Simulation summary

Sn4Pd in Ccce by PBEsol -> unit cell volume 471.5 Å³, number of atoms in the cell 20
Sc6As2S in C2/m by HSE06 -> unit cell volume (Z = 2) 365.5 Å³, volume per atom 20.31 Å³
GaP in R-3m by r²SCAN -> unit cell volume (hexagonal axes) 243.8 Å³, number of formula units Z 6
AuBaSb in P6_3/mmc by LDA -> unit cell volume (6 atoms) 175.5 Å³, volume per atom 29.25 Å³
SnInNaF6 in P312 by PBEsol -> unit cell volume 162.5 Å³, number of atoms in the cell 9
Cu4LuLa3O4 in I4mm by SevenNet-l3i5 (machine-learned potential) -> unit cell volume 473.5 Å³, number of formula units Z 2, volume per atom 19.73 Å³
In3MgSr2 in Cm by r2SCAN+rVV10 -> unit cell volume (12 atoms) 355.1 Å³
W3O5 in Pnma by r²SCAN -> unit cell volume 822.4 Å³, number of formula units Z 8, volume per atom 12.85 Å³
Lu3Ni7B2 in P63/mmc by r²SCAN -> unit cell volume 301.7 Å³, number of atoms in the cell 24, volume per atom 12.57 Å³
ThO2 in Fm-3m by r2SCAN+rVV10 -> unit cell volume 174.5 Å³, number of atoms in the cell 12, volume per atom 14.54 Å³
Zn2MgP2 in C2/m by SOGGA -> unit cell volume 167.6 Å³, number of atoms in the cell 10, volume per atom 16.76 Å³
Gd2SCl4 in C2/c by PBEsol -> unit cell volume 640.3 Å³, number of formula units Z 4
La5SiTe4 in I4/m by r2SCAN+rVV10 -> unit cell volume (20 atoms) 663.6 Å³
AgNi4La in F-43m by HSE06 -> unit cell volume (Z = 4) 356.2 Å³
Rb3CsF8 in Immm by r2SCAN+SOC -> unit cell volume 462.0 Å³, number of formula units Z 2
ZnAg5 in Cm by r²SCAN -> unit cell volume 201.0 Å³, number of atoms in the cell 12
PdNi6Fe in P-6m2 by r²SCAN -> unit cell volume 90.56 Å³, number of formula units Z 1
ScNaSe2 in R-3m by mBEEF -> unit cell volume (hexagonal axes) 277.1 Å³, number of formula units Z 3, volume per atom 23.09 Å³
SnPtF8 in C2 by r2SCAN+rVV10 -> unit cell volume (20 atoms) 241.0 Å³
Hg3Te2S in Cmc21 by r2SCAN+rVV10 -> unit cell volume 753.6 Å³, number of atoms in the cell 24, volume per atom 31.40 Å³
rhombohedral S in R-3 by PET-MAD-S 1.6+D3(BJ) (machine-learned potential) (remark: doubtful: it relaxed to a cell whose proportions differ from the given one's by over 8%) -> unit cell volume (hexagonal axes, 18 atoms) 426.3 Å³
TaFeO4 in Pnc2 by r2SCAN+U -> unit cell volume (Z = 2) 131.3 Å³
Nb2O3I4 in C2 by HSE06+D3 -> unit cell volume (Z = 2) 478.8 Å³
CdPbSSe in R3m by PBEsol -> unit cell volume (hexagonal axes) 286.0 Å³, number of atoms in the cell 12